- P-6m2 ZrTe(11-20) deposited on P-1 Bi₄O₇(010): r2SCAN+rVV10 shortest distance across 1.83 Å, interface dipole 0.70 eV
- P6₃/mmc ZrNi₃(10-10) deposited on R-3c TeO₃(10-11): r2SCAN+rVV10 shortest distance across 1.83 Å, interface dipole -1.86 eV
- Fd-3m Ti₂C(110) deposited on R-3m RbDyS₂(10-14): r2SCAN+rVV10 shortest distance across 2.37 Å, interface dipole 0.85 eV
- P4/mmm TiAl(110) deposited on I4₁/amd ZrSiO₄(100): r2SCAN+rVV10 shortest distance across 1.85 Å, interface dipole 0.173 eV
- P63mc MoN(10-10) on Pnma SrZrO3(010): r2SCAN+rVV10 shortest distance across 2.19 Å
- Pm-3m ScPt₃(100) deposited on Fm-3m RbI(100): r2SCAN+rVV10 shortest distance across 2.82 Å, interface dipole 2.21 eV
- Pbcn Mo₂C(010) deposited on I4/mmm Ba₄Sb₂O(101): r2SCAN+rVV10 shortest distance across 2.36 Å, interface dipole 2.63 eV
- Fm-3m Cu(111) deposited on P4₂/mnm MgF₂(110): r2SCAN+rVV10 shortest distance across 2.11 Å, interface dipole 0.25 eV
- Fm-3m Al(111) deposited on Pbca ZnAs(001): r2SCAN+rVV10 shortest distance across 2.51 Å, interface dipole -0.334 eV
- Pnnm CuSe₂(010) deposited on Cmcm InI(010): r2SCAN+rVV10 shortest distance across 3.08 Å, interface dipole 0.54 eV
- Fm-3m Ag(110) on I-42d ZnSiAs2(101): r2SCAN+rVV10 shortest distance across 2.54 Å, interface dipole -0.57 eV
- Fm-3m DyH₂(111) deposited on Fd-3m Ge(111): r2SCAN+rVV10 shortest distance across 2.68 Å, interface dipole -1.67 eV
- I4/mmm WSi₂(001) deposited on R-3c TeO₃(01-12): r2SCAN+rVV10 shortest distance across 1.59 Å, interface dipole -3.44 eV
- I4/m Nb₅Se₄(100) deposited on Fm-3m CaF₂(111): r2SCAN+rVV10 shortest distance across 2.13 Å, interface dipole 1.38 eV
- Pm-3m RuAl(110) deposited on Fm-3m PbSe(100): r2SCAN+rVV10 shortest distance across 2.48 Å
- P2₁/c Pd₇Se₂(001) deposited on P6₃/mmc WSe₂(0001): r2SCAN+rVV10 shortest distance across 2.43 Å, interface dipole 0.25 eV
- P63/mmc Tl(10-10) on Fm-3m KF(100): r2SCAN+rVV10 shortest distance across 2.89 Å, interface dipole 1.05 eV
- Fm-3m CoSi₂(111) deposited on P4/nmm SnO(001): r2SCAN+rVV10 shortest distance across 2.51 Å, interface dipole 1.35 eV
- Fm-3m Au(110) deposited on P6₁ In₂Se₃(10-10): r2SCAN+rVV10 shortest distance across 2.52 Å, interface dipole -0.126 eV
- Fm-3m Cu(111) on P-3m1 MgO2H2(0001): r2SCAN+rVV10 shortest distance across 2.20 Å, interface dipole 1.15 eV
- P6₃/mmc Ti₃AlC₂(0001) deposited on Imma BaPbO₃(110): r2SCAN+rVV10 shortest distance across 1.96 Å, interface dipole 0.35 eV
- Pm-3m MgAg(100) deposited on F-43m InAs(110): r2SCAN+rVV10 shortest distance across 2.59 Å, interface dipole -0.30 eV
- I4/mmm In(110) deposited on R-3c LaAlO₃(01-12): r2SCAN+rVV10 shortest distance across 2.18 Å
- Fd-3m ZrW₂(111) deposited on C2/m MnPS₃(001): r2SCAN+rVV10 shortest distance across 2.35 Å, interface dipole -1.36 eV
- I4₁/amd MoB(001) deposited on Pbam Bi₂Al₄O₉(010): r2SCAN+rVV10 shortest distance across 2.40 Å, interface dipole 1.27 eV
- P6₃/mcm Ta₅N₆(0001) deposited on Fm-3m SrS(100): r2SCAN+rVV10 shortest distance across 2.44 Å, interface dipole 2.00 eV
- I4/mmm MoSi₂(001) deposited on P4₂/mnm GeO₂(100), fit 2: r2SCAN+rVV10 shortest distance across 1.69 Å, interface dipole -0.923 eV
- P6₃/mmc TaS₂(0001) deposited on I-42d CdSiAs₂(110): r2SCAN+rVV10 shortest distance across 2.35 Å, interface dipole 1.22 eV
- Fm-3m Pt(100) deposited on Pnma ThSe₂(100): r2SCAN+rVV10 shortest distance across 2.31 Å, interface dipole 0.391 eV
- Pm-3m YbPd(110) deposited on R-3c AlF₃(01-12), fit 2: r2SCAN+rVV10 shortest distance across 2.24 Å, interface dipole -2.99 eV
- Pnma Pd₃B(010) deposited on Cmcm Ta₃N₅(001): r2SCAN+rVV10 shortest distance across 2.12 Å, interface dipole 0.57 eV
- I4/mmm In(001) deposited on Fm-3m KBr(100): r2SCAN+rVV10 shortest distance across 4.07 Å, interface dipole 0.550 eV